{"formula": "rock-salt KBr", "case": "V_Br⁰ defect, net charge 0, unpaired electrons: 1", "xc": "DFT (r2SCAN)", "remark": "this method missed its lab check", "defect formation energy (DFE) w.r.t. one half of a free Br₂ molecule [eV]": 4.54}
{"formula": "Ni-Au-Al compound NiAuAl", "sg": "#107", "xc": "DFT (r2SCAN)", "hyperbolic bandwidth [eV]": 0.00, "mean interband ε″ (800–2500 nm)": 20}
{"formula": "NaScGe2O6", "sg": "C2/c", "xc": "DFT (r2SCAN)", "wavenumber of the most intense infrared band [cm^-1]": 725, "intensity of the strongest IR band [km/mol]": 1263, "total integrated IR intensity [km/mol]": 7142, "highest polar LO phonon frequency [cm^-1]": 936}
{"formula": "orthorhombic BeSiN2", "sg": "Pna21", "case": "Fe on Be's site", "xc": "r²SCAN with HSE06 band edges", "number of unpaired electrons per defect of charge +2": 4, "number of unpaired electrons per defect of charge +1": 5, "number of unpaired electrons per defect of charge 0": 4, "number of unpaired electrons per defect of charge -1": 3, "number of unpaired electrons per defect of charge -2": 2}
{"formula": "ordered Hf₀.₂Zr₀.₈C", "sg": "#139", "case": "Bᵢ defect", "xc": "DFT (r2SCAN)", "binding energy of a single interstitial B atom [eV]": -2.53, "lattice volume expansion due to a single boron interstitial [Å³]": 7.9, "change in total magnetization of the cell upon insertion of one B atom [Bohr magnetons]": 0.00}
{"formula": "Cu₂HgGeSe₂S₂", "sg": "#5", "case": "p-type conduction", "xc": "r²SCAN + spin-orbit coupling", "remark": "The undoped crystal's own electrons and holes change the coefficient by 10 μV/K or more up to 10¹⁹ per cm³ at 300 K, up to 10²⁰ at 600 K and up to 10²⁰ at 900 K, and the second set's often at heavier doping and lower temperature too. Those values, of which some even have their sign reversed, hang on the gap, and on giving electrons and holes the same relaxation time. r2SCAN usually makes a gap too narrow. HSE06 gives these bands a gap of 0.74 eV", "S (900 K, doping 1e+18 cm⁻³) [μV/K]": -65, "S (900 K, doping 1e+19 cm⁻³) [μV/K]": -20, "S (900 K, doping 1e+20 cm⁻³) [μV/K]": 241, "S (900 K, doping 1e+21 cm⁻³) [μV/K]": 163}
{"formula": "Al₂SiO₅", "sg": "#58", "case": "Oᵢ defect", "xc": "hybrid DFT (HSE06)", "(-/2-) double acceptor level above the valence band [eV]": 3.82, "(-/2-) double acceptor level below the conduction band [eV]": 3.01}
{"formula": "cubic double perovskite Sr₂AlNbO₆", "case": "+3.6% uniaxial strain along [111], other dimensions held", "xc": "hybrid DFT (HSE06)", "calculated electronic band gap [eV]": 4.45}
{"formula": "ordered Rb₀.₂Na₀.₈I", "sg": "#12", "case": "(010)-oriented surface, 6.9 Å film", "xc": "r²SCAN+D3(BJ)-ATM", "remark": "doubtful: it includes the strain energy of another functional's geometry", "E_surf [J m⁻²]": 0.28}
{"formula": "Ga₀.₇Mg₀.₃O₁.₁₆N₀.₁₃/Si insulator-semiconductor interface", "xc": "dielectric-dependent PBE0", "remark": "a learned potential made the glass; this method failed its lab check", "calculated electronic band gap of the insulating layer [eV]": 4.572}
{"formula": "double perovskite Cs₂KScCl₆", "xc": "r²SCAN+rVV10", "single-crystal elastic constant C11 [GPa]": 53.9, "single-crystal elastic constant C12 [GPa]": 7.4, "single-crystal elastic constant C44 [GPa]": 6.3}
{"formula": "Mn-Fe compound Mn₃Fe", "sg": "#194", "case": "(101̄1)-oriented surface, 11.5 Å film", "xc": "MACE-MPA-0 (machine-learned potential)", "E_surf [J m⁻²]": 3.09}